First-principles data

We ran DFT-PBEsol on MgCr2O4 [Fd-3m] (remark: not the ground state) and found that its unit cell volume is 577.9 Å³ and its number of formula units Z is 8.
When ScPd4ZnGa2 [Immm] is calculated with DFT-PBEsol, the unit cell volume (Z = 4) is 474.4 Å³ and the volume per atom is 14.83 Å³.
We ran DFT-r2SCAN on Hf3Co2Cu [P4/mmm] and found that its unit cell volume (6 atoms) is 94.59 Å³.
When Ta3Zr2CN4 [P3m1] is calculated with DFT-r2SCAN, the unit cell volume (Z = 1) is 114.9 Å³.
When TiNb2Sn [P4_2/mmc] is calculated with DFT-PBE, the unit cell volume (8 atoms) is 148.6 Å³.
When Sn2S3Te [R-3m] is calculated with DFT-PBEsol, the unit cell volume (hexagonal axes) is 918.3 Å³ and the number of atoms in the cell is 36.
When LiI [P-3m1] is calculated with rVV10, the unit cell volume is 127.6 Å³ and the number of formula units Z is 2.
When K2Na3Cd5O5F5 [Pmm2] is calculated with DFT-r2SCAN, the unit cell volume is 276.0 Å³ and the number of atoms in the cell is 20.
When SrLa [Pbcm] is calculated with DFT-r2SCAN, the unit cell volume (Z = 32) is 3073 Å³ and the volume per atom is 48.01 Å³.
We ran r2SCANh on Ba16Mn7CrO32 [C2/m] and found that its unit cell volume is 1625 Å³ and its number of atoms in the cell is 112.
When GdNb2BeB5 [P63/mmc] is calculated with DFT-r2SCAN, the unit cell volume (Z = 2) is 187.2 Å³.
When CdIn2GeAs4 [I-42m] is calculated with r2SCAN+rVV10, the unit cell volume is 424.2 Å³ and the number of formula units Z is 2.
We ran DFT-PBE on CoNiB [Fmmm] and found that its unit cell volume (24 atoms) is 208.5 Å³.
When Ca3CoO [Pm-3m] is calculated with DFT-PBEsol, the unit cell volume is 101.7 Å³, the number of formula units Z is 1 and the volume per atom is 20.33 Å³.
When C16H11BrI2Te [P-1] is calculated with r2SCAN+rVV10, the unit cell volume is 846.9 Å³ and the number of formula units Z is 2.
When LaTi3Ta3N10 [Amm2] is calculated with DFT-r2SCAN, the unit cell volume (34 atoms) is 416.8 Å³ and the volume per atom is 12.26 Å³.
When Mg18Ni8ZnGaSb8Te12 [Pm] is calculated with DFT-r2SCAN, the unit cell volume is 1070 Å³ and the number of atoms in the cell is 48.
We ran DFT-PBE on ScNiAl [Amm2] and found that its unit cell volume is 374.9 Å³, its number of atoms in the cell is 24 and its volume per atom is 15.62 Å³.
We ran r2SCAN+U+rVV10 on RaMnI4 [I41/amd] and found that its unit cell volume is 1189 Å³ and its number of atoms in the cell is 24.
We ran DFT-r2SCAN on HfOF2 [P3121] and found that its unit cell volume (12 atoms) is 200.0 Å³ and its volume per atom is 16.67 Å³.
We ran DFT-PBE on WVSb2 [P-6m2] and found that its unit cell volume (4 atoms) is 78.08 Å³.
We ran DFT-r2SCAN on Pd5GaSe [P4/mmm] and found that its unit cell volume (7 atoms) is 110.8 Å³.
When Ra2OsO5 [P4/mmm] is calculated with DFT-r2SCAN, the unit cell volume is 144.2 Å³ and the number of formula units Z is 1.
When wakefieldite (YVO4) is calculated with mBEEF, the unit cell volume is 322.4 Å³ and the number of formula units Z is 4.